cubic RhAsS in #198 by r2SCAN → Rh RMS displacement per axis at 0 K 0.030 angstrom, As RMS displacement per axis at 0 K 0.034 angstrom, S RMS displacement per axis at 0 K 0.042 angstrom
orthorhombic barium zinc chloride (BaZnCl4) in #60 by r2SCAN+rVV10 → Ba RMS displacement per axis at 0 K 0.044 angstrom, Zn RMS displacement per axis at 0 K 0.052 angstrom, Cl RMS displacement per axis at 0 K 0.066 angstrom
rhombohedral sodium erbium oxide (NaErO2) in #166 by r2SCAN → Na RMS displacement per axis at 0 K 0.064 angstrom, Er RMS displacement per axis at 0 K 0.030 angstrom, O RMS displacement per axis at 0 K 0.054 angstrom
rhombohedral Sn2TeAt2 in #166 by r2SCAN+rVV10 → Sn RMS displacement per axis at 0 K 0.048 angstrom, Te RMS displacement per axis at 0 K 0.041 angstrom, At RMS displacement per axis at 0 K 0.041 angstrom
monoclinic Cu(HSeO3)2 (copper(II) hydrogen selenite) in #14 by r2SCAN+rVV10 → Cu RMS displacement per axis at 0 K 0.045 angstrom, H RMS displacement per axis at 0 K 0.130 angstrom, Se RMS displacement per axis at 0 K 0.043 angstrom, O RMS displacement per axis at 0 K 0.066 angstrom
NiTi3S6 in P-31c by r2SCAN → Ni RMS displacement per axis at 0 K 0.048 angstrom, Ti RMS displacement per axis at 0 K 0.046 angstrom, S RMS displacement per axis at 0 K 0.047 angstrom
rhombohedral cesium terbium sulfide (CsTbS2) in #166 by r2SCAN+rVV10 → Cs RMS displacement per axis at 0 K 0.046 angstrom, Tb RMS displacement per axis at 0 K 0.035 angstrom, S RMS displacement per axis at 0 K 0.052 angstrom
gamma-aluminum hydride by r2SCAN → Al RMS displacement per axis at 0 K 0.054 angstrom, H RMS displacement per axis at 0 K 0.143 angstrom
rhombohedral bismuth nickel iron oxide (BiNi2FeO6) in #146 by r2SCAN+U → Bi RMS displacement per axis at 0 K 0.026 angstrom, Ni RMS displacement per axis at 0 K 0.038 angstrom, Fe RMS displacement per axis at 0 K 0.039 angstrom, O RMS displacement per axis at 0 K 0.053 angstrom
orthorhombic palladium boride (Pd3B) in #62 by r2SCAN → Pd RMS displacement per axis at 0 K 0.036 angstrom, B RMS displacement per axis at 0 K 0.066 angstrom
tetragonal barium zinc tin oxide (BaZn2Sn2O7) in #139 by r2SCAN → Ba RMS displacement per axis at 0 K 0.036 angstrom, Zn RMS displacement per axis at 0 K 0.043 angstrom, Sn RMS displacement per axis at 0 K 0.029 angstrom, O RMS displacement per axis at 0 K 0.060 angstrom
trigonal MgCdSeS in #156 by r2SCAN+rVV10 → Mg RMS displacement per axis at 0 K 0.061 angstrom, Cd RMS displacement per axis at 0 K 0.047 angstrom, Se RMS displacement per axis at 0 K 0.046 angstrom, S RMS displacement per axis at 0 K 0.055 angstrom
tetragonal potassium tin chloride (KSn2Cl5) in #140 by r2SCAN+rVV10 → K RMS displacement per axis at 0 K 0.072 angstrom, Sn RMS displacement per axis at 0 K 0.052 angstrom, Cl RMS displacement per axis at 0 K 0.066 angstrom
BiInGa2S6 in C2/c by r2SCAN → Bi RMS displacement per axis at 0 K 0.038 angstrom, In RMS displacement per axis at 0 K 0.044 angstrom, Ga RMS displacement per axis at 0 K 0.044 angstrom, S RMS displacement per axis at 0 K 0.056 angstrom
3R-niobium diselenide in #160 by r2SCAN+rVV10 → Nb RMS displacement per axis at 0 K 0.035 angstrom, Se RMS displacement per axis at 0 K 0.039 angstrom
orthorhombic AgHgSI in #19 by r2SCAN+rVV10 → Ag RMS displacement per axis at 0 K 0.061 angstrom, Hg RMS displacement per axis at 0 K 0.047 angstrom, S RMS displacement per axis at 0 K 0.056 angstrom, I RMS displacement per axis at 0 K 0.049 angstrom
orthorhombic potassium bismuth selenide (K8Bi2Se) in #71 by r2SCAN+rVV10 → K RMS displacement per axis at 0 K 0.075 angstrom, Bi RMS displacement per axis at 0 K 0.042 angstrom, Se RMS displacement per axis at 0 K 0.062 angstrom
tetragonal copper gallium aluminum telluride (Cu2GaAlTe4) in #121 by r2SCAN+rVV10 → Cu RMS displacement per axis at 0 K 0.051 angstrom, Ga RMS displacement per axis at 0 K 0.045 angstrom, Al RMS displacement per axis at 0 K 0.054 angstrom, Te RMS displacement per axis at 0 K 0.039 angstrom
CoSb2O4 in P42/m by r2SCAN+U → Co RMS displacement per axis at 0 K 0.042 angstrom, Sb RMS displacement per axis at 0 K 0.038 angstrom, O RMS displacement per axis at 0 K 0.062 angstrom
tetragonal Y-Al compound Y3Al2 in #136 by r2SCAN → Y RMS displacement per axis at 0 K 0.043 angstrom, Al RMS displacement per axis at 0 K 0.057 angstrom
cubic strontium tin nitride (Sr3SnN) in #221 by r2SCAN+rVV10 → Sr RMS displacement per axis at 0 K 0.046 angstrom, Sn RMS displacement per axis at 0 K 0.045 angstrom, N RMS displacement per axis at 0 K 0.065 angstrom
BaAl2SnS6 in C2/c by r2SCAN+rVV10 → Ba RMS displacement per axis at 0 K 0.041 angstrom, Al RMS displacement per axis at 0 K 0.052 angstrom, Sn RMS displacement per axis at 0 K 0.041 angstrom, S RMS displacement per axis at 0 K 0.054 angstrom
RbAlSe2 in Fddd by r2SCAN+rVV10 → Rb RMS displacement per axis at 0 K 0.060 angstrom, Al RMS displacement per axis at 0 K 0.054 angstrom, Se RMS displacement per axis at 0 K 0.051 angstrom
BaAuO2 in C2/m by r2SCAN → Ba RMS displacement per axis at 0 K 0.041 angstrom, Au RMS displacement per axis at 0 K 0.034 angstrom, O RMS displacement per axis at 0 K 0.060 angstrom
pyrochlore Lu2V2O7 by r2SCAN+U → Lu RMS displacement per axis at 0 K 0.037 angstrom, V RMS displacement per axis at 0 K 0.042 angstrom, O RMS displacement per axis at 0 K 0.057 angstrom
Na6PbO5 in I4mm by r2SCAN → Na RMS displacement per axis at 0 K 0.064 angstrom, Pb RMS displacement per axis at 0 K 0.029 angstrom, O RMS displacement per axis at 0 K 0.063 angstrom
hexagonal barium magnesium copper phosphide (Ba2Mg2CuP3) in #194 by r2SCAN → Ba RMS displacement per axis at 0 K 0.039 angstrom, Mg RMS displacement per axis at 0 K 0.057 angstrom, Cu RMS displacement per axis at 0 K 0.051 angstrom, P RMS displacement per axis at 0 K 0.052 angstrom
orthorhombic MgFe2O4 (magnesium ferrite) in #63 by r2SCAN+U → Mg RMS displacement per axis at 0 K 0.059 angstrom, Fe RMS displacement per axis at 0 K 0.039 angstrom, O RMS displacement per axis at 0 K 0.053 angstrom
monoclinic magnesium nickel oxide (Mg2Ni3O8) in #12 by r2SCAN+U → Mg RMS displacement per axis at 0 K 0.051 angstrom, Ni RMS displacement per axis at 0 K 0.033 angstrom, O RMS displacement per axis at 0 K 0.051 angstrom
monoclinic KCO2N3 in #14 by r2SCAN → K RMS displacement per axis at 0 K 0.068 angstrom, C RMS displacement per axis at 0 K 0.071 angstrom, O RMS displacement per axis at 0 K 0.082 angstrom, N RMS displacement per axis at 0 K 0.074 angstrom
Ca3Al2Si3O12 in Ia-3d by r2SCAN → Ca RMS displacement per axis at 0 K 0.044 angstrom, Al RMS displacement per axis at 0 K 0.043 angstrom, Si RMS displacement per axis at 0 K 0.038 angstrom, O RMS displacement per axis at 0 K 0.050 angstrom
cubic barium iron scandium oxide (Ba2FeScO6) in #225 by r2SCAN+U → Ba RMS displacement per axis at 0 K 0.033 angstrom, Fe RMS displacement per axis at 0 K 0.034 angstrom, Sc RMS displacement per axis at 0 K 0.041 angstrom, O RMS displacement per axis at 0 K 0.057 angstrom